NaTlFe2I8 (C2/m) by r²SCAN+U+rVV10 => mean Bader charge (Na) 0.86 e, mean Bader charge (Tl) 0.64 e, mean Bader charge (Fe) 1.16 e, mean Bader charge (I) -0.48 e
lithium silver aluminum sulfide LiAgAl2S4 (I-42m) by PET-OMat-S (machine-learned potential) => shear modulus (Hill average) 24.10 GPa, Young's modulus (Hill average) 63.22 GPa, elastic constant C11 77.28 GPa, elastic constant C12 53.13 GPa, elastic constant C13 41.70 GPa, elastic constant C33 77.42 GPa
orthorhombic BiSbSe3 (Pnma) by r²SCAN+rVV10 => gap slope with pressure -120 meV/GPa, calculated gap slope with log volume 3.23 eV, calculated least direct gap slope with log volume 3.16 eV, hydrostatic bulk modulus 26.9 GPa
molybdenum iridium germanide Mo6IrGe (Pm-3), (201) face by DFT-r2SCAN => surface energy 2.8 J/m2
ScAu2Ga intermetallic (Fm-3m) by DFT-PBEsol => volume 17 Å³/atom
Sc6CrGa2 intermetallic (P-62m) by DFT-r2SCAN => reflectance (450 nm) 39 %, reflectance (550 nm) 41 %, reflectance (633 nm) 48 %, reflectance (650 nm) 50 %
GaAl3N3Sb (Cm) by AM05 => density of states within about 0.2 eV of the Fermi level 0.280 states/eV per atom
Hf4Pd2AgAu5 intermetallic (I4mm), I4mm order with 50% unlike pairs by DFT-PBEsol => volume 17 Å³/atom
LaPd4GaAl2 intermetallic (R-3m) by DFT-r2SCAN => quadrupole coupling size (Ga) 4.29 MHz, highest NQR line (Ga) 2.14 MHz, field gradient Vzz (Al) 1.82 ×10²¹ V/m², field gradient's asymmetry (Al) 0.00, quadrupole coupling size (Al) 6.46 MHz, highest NQR line (Al) 1.94 MHz
zirconium cobalt nickel germanide Zr2CoNiGe2 (Pmc21), 1 + 1 superlattice by DFT-r2SCAN => density 7.982 g/cm³, mean distance to the nearest neighbour 2.514 Å, lattice constant a 3.880 Å, lattice constant b 7.274 Å, lattice constant c 6.564 Å, mean distance from Co to its 4 nearest neighbours 2.424 Å
thallium magnesium chromium fluoride Tl2MgCrF6 (I4/mmm) by r²SCAN+U => volume 14 Å³/atom
gallium aluminum nitride GaAl4N5 (Cm), neutral F at an interstitial site (F_i), 50-atom cell by DFT-r2SCAN => largest shift of a host atom 0.152 Å